Calculated properties

* Ir4Co (I4/m): DFT (r2SCAN) unit cell volume (10 atoms) 137.2 Å³, volume per atom 13.72 Å³
* MgSc2S4 thiospinel: r2SCAN+rVV10 unit cell volume (56 atoms) 1199 Å³
* ordered Ba0.2Sr0.8O (R-3m): r2SCANh unit cell volume (hexagonal axes, 30 atoms) 535.5 Å³
* Hf3O (R-3c): HISS unit cell volume (hexagonal axes) 412.7 Å³, number of atoms in the cell 24